Calculated properties

Q: What does MACE-MPA-0 (machine-learned potential) give for Hf3Ti3Al2 in P21/m (2 + 2 superlattice)?
A: The Hill-averaged shear modulus GH is 50.64 GPa, the E_Hill is 133.4 GPa, the ν_VRH is 0.317, the vL (polycrystal) is 4.806 km s⁻¹, the polycrystalline transverse sound velocity is 2.487 km s⁻¹ and the elastic Debye temperature θD is 312.9 K.

Q: What does PET-OMat-S (machine-learned potential) give for Ag7CuAu in Cm?
A: The Hill-averaged shear modulus GH is 23.03 GPa, the E_Hill is 63.86 GPa, the highest Γ-point phonon frequency of the simulation cell is 178.3 cm⁻¹, the ΔE_mix vs. C2/m Ag7Cu2 and C2/m Ag7Au2 is -0.220 meV/atom, the ν_VRH is 0.386 and the vL (polycrystal) is 3.378 km s⁻¹.

Q: What does PET-OMat-S (machine-learned potential) give for Zn2LiNaK2Te4 in #21?
A: The Hill-averaged shear modulus GH is 5.97 GPa, the E_Hill is 16.11 GPa, the highest Γ-point phonon frequency of the simulation cell is 321.4 cm⁻¹, the ΔE_mix vs. I-4m2 KLiZnTe2 and I-4m2 KNaZnTe2 is 0.196 meV/atom, the ν_VRH is 0.349 and the vL (polycrystal) is 2.533 km s⁻¹.

Task: estimate the PET-OMAD-S (machine-learned potential) result for CaSi2 in #212.
Answer: Hill-averaged shear modulus GH 13.08 GPa, E_Hill 36.77 GPa, elastic stiffness constant C11 73.64 GPa, elastic stiffness constant C12 60.74 GPa, elastic stiffness constant C44 20.91 GPa and ν_VRH 0.406

Task: estimate the PET-OMat-S (machine-learned potential) result for Y2Cd5Mg5 in #47 (superlattice with a 1 + 1 repeat).
Answer: Hill-averaged shear modulus GH 19.05 GPa, E_Hill 49.70 GPa, ν_VRH 0.305, vL (polycrystal) 3.656 km s⁻¹, polycrystalline transverse sound velocity 1.938 km s⁻¹ and elastic Debye temperature θD 225.1 K

Q: What does PET-OMat-S (machine-learned potential) give for GaHg2CuS4 in #82?
A: The Hill-averaged shear modulus GH is 24.12 GPa, the E_Hill is 63.85 GPa, the elastic stiffness constant C11 is 80.44 GPa, the elastic stiffness constant C12 is 51.45 GPa, the elastic stiffness constant C13 is 50.56 GPa and the elastic stiffness constant C33 is 77.07 GPa.

Task: estimate the EAM (force field) result for Co2Ag2Cu3 in R3m.
Answer: Hill-averaged shear modulus GH 36.46 GPa, E_Hill 99.96 GPa, elastic stiffness constant C11 187.3 GPa, elastic stiffness constant C12 100.9 GPa, elastic stiffness constant C13 90.42 GPa and elastic stiffness constant C33 225.0 GPa

Task: estimate the MACE-MPA-0 (machine-learned potential) result for Al4Ga2N3As3 in #8 (remark: doubtful: it relaxed to a cell whose proportions differ from the given one's by over 8%).
Answer: Hill-averaged shear modulus GH 35.35 GPa, E_Hill 94.21 GPa, ν_VRH 0.332, empirically estimated Vickers hardness 5.339 GPa, vL (polycrystal) 5.669 km s⁻¹ and polycrystalline transverse sound velocity 2.840 km s⁻¹

Q: What does DFT-r2SCAN give for NiMgO3 in #148?
A: The Hill-averaged shear modulus GH is 102.0 GPa, the E_Hill is 259.6 GPa, the elastic stiffness constant C11 is 343.6 GPa, the elastic stiffness constant C12 is 137.7 GPa, the elastic stiffness constant C13 is 117.9 GPa and the elastic stiffness constant C33 is 287.7 GPa.

Task: estimate the PET-OMAD-S (machine-learned potential) result for TiZrHf2N4 in #156.
Answer: Hill-averaged shear modulus GH 145.3 GPa, E_Hill 364.6 GPa, elastic stiffness constant C11 455.7 GPa, elastic stiffness constant C12 157.9 GPa, elastic stiffness constant C13 126.8 GPa and elastic stiffness constant C33 497.5 GPa

Q: What does PET-MAD-S 1.6 (machine-learned potential) give for Ga2Cu4N in #141 (remark: doubtful: it relaxed to a cell whose proportions differ from the given one's by over 8%)?
A: The Hill-averaged shear modulus GH is 32.91 GPa, the E_Hill is 90.51 GPa, the elastic stiffness constant C11 is 207.7 GPa, the elastic stiffness constant C12 is 101.3 GPa, the elastic stiffness constant C13 is 96.89 GPa and the elastic stiffness constant C33 is 125.5 GPa.

Task: estimate the PET-MAD-S 1.6+D3(BJ) (machine-learned potential) result for GaLaTeS in #6.
Answer: Hill-averaged shear modulus GH 23.60 GPa, E_Hill 60.56 GPa, highest Γ-point phonon frequency of the simulation cell 259.1 cm⁻¹, ν_VRH 0.283, vL (polycrystal) 3.664 km s⁻¹ and polycrystalline transverse sound velocity 2.015 km s⁻¹

Q: What does DFT-r2SCAN give for LuAsO3 in R3m?
A: The Hill-averaged shear modulus GH is 25.62 GPa, the E_Hill is 69.67 GPa, the elastic stiffness constant C11 is 165.6 GPa, the elastic stiffness constant C12 is 104.2 GPa and the elastic stiffness constant C13 is 56.80 GPa.

Task: estimate the DFT-r2SCAN result for PtNi2Cu3 in P3m1 (remark: doubtful).
Answer: Hill-averaged shear modulus GH 80.03 GPa, E_Hill 210.2 GPa, elastic stiffness constant C11 331.4 GPa, elastic stiffness constant C12 127.0 GPa, elastic stiffness constant C13 115.5 GPa and elastic stiffness constant C33 310.4 GPa

Q: What does PET-MAD-S 1.6 (machine-learned potential) give for Ti3Zr3Ge2Si in #189?
A: The Hill-averaged shear modulus GH is 62.20 GPa, the E_Hill is 156.7 GPa, the elastic stiffness constant C11 is 187.9 GPa, the elastic stiffness constant C12 is 68.88 GPa, the elastic stiffness constant C13 is 76.90 GPa and the elastic stiffness constant C33 is 159.2 GPa.

Task: estimate the MACE-MPA-0 (machine-learned potential) result for Pt2PdSrO6 in #65.
Answer: Hill-averaged shear modulus GH 55.99 GPa, E_Hill 149.4 GPa, ν_VRH 0.334, vL (polycrystal) 5.030 km s⁻¹, polycrystalline transverse sound velocity 2.510 km s⁻¹ and elastic Debye temperature θD 359.3 K